{"formula": "GaYS3", "sg": "#40", "xc": "r²SCAN+rVV10", "remark": "has imaginary modes", "wavenumber of the most imaginary phonon mode [cm-1]": -14, "upper limit of the phonon spectrum [cm-1]": 428, "ωLO,max at Γ [cm-1]": 428}
{"formula": "Rb3AcB2O6", "sg": "#164", "xc": "r2SCAN", "remark": "has imaginary modes", "wavenumber of the most imaginary phonon mode [cm-1]": -26, "upper limit of the phonon spectrum [cm-1]": 1306, "ωLO,max at Γ [cm-1]": 1304}
{"formula": "Cu3VO4", "sg": "I-42m", "xc": "r2SCAN", "remark": "has imaginary modes", "wavenumber of the most imaginary phonon mode [cm-1]": -65, "upper limit of the phonon spectrum [cm-1]": 768, "ωLO,max at Γ [cm-1]": 754}
{"formula": "NbLaBa2O6", "sg": "#12", "xc": "r2SCAN", "remark": "has imaginary modes", "wavenumber of the most imaginary phonon mode [cm-1]": -15, "upper limit of the phonon spectrum [cm-1]": 765}
{"formula": "Ba5Sb2O10", "sg": "#36", "xc": "r2SCAN", "remark": "has imaginary modes", "wavenumber of the most imaginary phonon mode [cm-1]": -68, "upper limit of the phonon spectrum [cm-1]": 735}